## PdNi2Ge2Si [P4mm], neutral Ge vacancy (next to 4 Ni, 4 Pd and 1 Si), 24-atom cell
optPBE-vdW results
density of states within about 0.4 eV of the Fermi energy: 0.499 states/eV per atom